We ran DFT (PBE) on tetragonal Ba2FeNiO6 in P4/mmm, #123 and found that its volume of the unit cell (10 atoms) is 125.7 Å³.

We ran DFT (PBE) on Cu4SnAs10 in R3m and found that its cell volume (hexagonal axes) is 1040 Å³ and its number of atoms in the cell is 45.